DFT results

compound & symmetry & system & method & remark & formation energy from the elements [eV atom⁻¹] & experiment \\
\hline
monoclinic InTi3Te6 & P2_1/m & - & r2SCAN+rVV10 & - & -0.69 & - \\
monoclinic Cs2K2LiInSn3 & Cc & - & DFT (r2SCAN) & - & -0.36 & - \\
PtGeS2Se & C2/m & - & optB88-vdW & - & -0.41 & - \\
trigonal ordered VSe1.75S0.25 & P3m1 & FM & HSE06+D3(BJ) & doubtful: it includes the strain energy of another functional's geometry & -0.86 & - \\
rhombohedral Rb2AuCl & R-3m & - & DFT (r2SCAN) & - & -1.23 & - \\
cubic MnBe4Al & F-43m & - & DFT (r2SCAN) & - & -0.18 & - \\
trigonal ordered Mg0.75Zn0.25S0.5Se0.5 & P3m1 & - & DFT (PBEsol) & - & -1.14 & - \\
orthorhombic Mn3Ir4Ga & Pmmm & - & DFT (r2SCAN) & doubtful: it includes the strain energy of another functional's geometry & -0.30 & - \\
SnWS2Se2 & C2/m & - & r2SCAN+rVV10 & - & -0.43 & - \\
orthorhombic LiAlSi & Cmmm & - & DFT (r2SCAN) & - & 0.17 & - \\
orthorhombic ordered HgS0.25Se0.75 & Pmm2 & - & DFT (r2SCAN) & - & -0.24 & - \\
Ni2CuAuZn4 & R-3m & - & DFT (r2SCAN) & - & -0.17 & - \\
tetragonal Co5CuAl4 & P4/mmm & - & DFT (r2SCAN) & - & -0.36 & - \\
tetragonal Cu2CdI4 & P-42m & - & r2SCAN+rVV10 & - & -0.38 & - \\
Rb2SrPaS4 & P2/m & - & r2SCAN+rVV10 & - & -1.95 & - \\
orthorhombic Ti3NbAs2 & Pmm2 & - & DFT (r2SCAN) & - & -0.83 & - \\
orthorhombic Pd2Pt5Sn & Pbam & - & DFT (r2SCAN) & - & -0.23 & - \\
hexagonal Cs6CdS4 & P6_3mc & - & r2SCAN+rVV10 & - & -1.28 & - \\
orthorhombic WFePt2 & Pmmm & - & DFT (r2SCAN) & - & -0.24 & - \\
C13H13N3O2 & P21 & - & r2SCAN+rVV10 & - & -0.07 & - \\
monoclinic LaAu2O4 & C2/c & - & DFT (r2SCAN) & - & -1.48 & - \\
monoclinic Sc2S3 & C2/m & - & PET-OMAD-S (machine-learned potential) & - & -1.99 & Sc2S3 (Fddd): formation enthalpy -1171.5 kJ/mol (298 K) \\
rhombohedral BiSbTeSe2 & R3m & - & HSE06+D3 & - & -0.31 & - \\
trigonal MgHf3Mo & P3 & - & DFT (r2SCAN) & - & -0.02 & - \\